LaLu3O6 in R3 by r²SCANh -> total magnetic moment per formula unit 0.00 μB
BaTiF5 in P212121 by r²SCAN -> net magnetic moment 0.00 μB/formula unit
Mn₂Fe₄GeGa in #38 by optB88-vdW (remark: another spin order may be lower) -> magnetic moment 9.69 μB/formula unit
NpAu₂Sn₂ in #139 by DFT-LDA (remark: not the ground state) -> total spin moment 4.25 μB per formula unit
PtNiF₂ in #166 by HSE -> magnetic moment 2.33 μB/formula unit
LiCu2P in P63/mmc by rev-vdW-DF2 -> total spin moment per formula unit 0.00 μB
Mg₄FeGaO₇ in #194 by PBE+U (remark: another spin order may be lower) -> net moment 5.00 μB/formula unit
TiWB in #69 by r²SCAN -> total spin moment 0.00 μB/formula unit
BaTeO₃ in #160 by r²SCAN -> magnetic moment 0.00 μB per formula unit
Pb₃InTe₄ in #166 by r²SCAN+rVV10 -> total spin moment 0.00 μB per formula unit
VAg₄ in #12 by DFT-LDA -> net magnetic moment 0.00 μB/formula unit
LiCo(SO₄)F in #2 by r²SCAN+U -> magnetic moment per formula unit 0.00 μB
CuGa3Te5 in P213 by r²SCAN+rVV10 -> total magnetic moment 0.00 μB/formula unit
KNaNbOF₅ in #33 by r²SCAN -> magnetic moment 0.00 μB per formula unit
YFe2GeSi in I4mm by DFT-LDA -> net magnetic moment 0.00 μB/formula unit
Mo₄O₁₁ in #1 by r²SCAN+U -> total moment μ_tot 0.00 μB per formula unit